DFT results

[r²SCAN] Ca2Rh3Co (R-3m) (remark: another spin order may be lower): net moment = 2.13 μB/formula unit